DFT results

monoclinic KTlO in C2/m, #12 by vdW-DF2 → unit cell volume (12 atoms) 313.6 Å³
monoclinic CoAgAl$_{5}$ in Cm, #8 by MACE-MPA-0 (machine-learned potential) → unit cell volume 214.3 Å³, number of formula units Z 2
cubic ZnMn$_{2}$S$_{4}$ in Fd-3m, #227 by GGA-PBEsol → unit cell volume (56 atoms) 894.1 Å³
zincblende GaSb in F-43m, #216 by SevenNet-0 (machine-learned potential) → unit cell volume 240.4 Å³, number of formula units Z 4
Pt5TlSi in P4/mmm by r²SCAN → unit cell volume 113.8 Å³, number of atoms in the cell 7, volume per atom 16.25 Å³
triclinic Zr$_{5}$Mo in P-1, #2 by GGA-PBEsol → unit cell volume 125.1 Å³, number of formula units Z 1
trigonal Nb$_{2}$W$_{3}$Mo$_{4}$ in P-3m1, #164 by HSE06 → unit cell volume (Z = 1) 143.9 Å³
ZnAl2SnN4 in I-42m by PET-MAD-S 1.6 (machine-learned potential) → unit cell volume 189.5 Å³, number of atoms in the cell 16
orthorhombic GeZrO$_{4}$ in Cmmm, #65 by rigid-ion Morse (force field) → unit cell volume (12 atoms) 132.7 Å³, volume per atom 11.06 Å³
Sc7Ni2Ga in P42/nmc by r²SCAN → unit cell volume (Z = 8) 1598 Å³
orthorhombic Gd$_{2}$ReC$_{2}$ in Pnma, #62 by r²SCAN → unit cell volume 341.6 Å³, number of atoms in the cell 20, volume per atom 17.08 Å³
spinel CoCr2O4 in Fd-3m by MS2 → unit cell volume (56 atoms) 575.7 Å³
tetragonal Cd$_{3}$SnS$_{4}$ in P4/mmm, #123 by HSE06 → unit cell volume (Z = 1) 170.4 Å³, volume per atom 21.30 Å³
rhombohedral HgPtF6 in R-3 by r²SCAN → unit cell volume (hexagonal axes, 24 atoms) 339.1 Å³
rhombohedral La$_{2}$SbBi in R-3m, #166 by GGA-PBEsol → unit cell volume (hexagonal axes, Z = 3) 412.3 Å³, volume per atom 34.36 Å³
tetragonal In$_{4}$NPAs$_{2}$ in I-4, #82 by GFN1-xTB (tight binding) → unit cell volume 387.1 Å³, number of atoms in the cell 16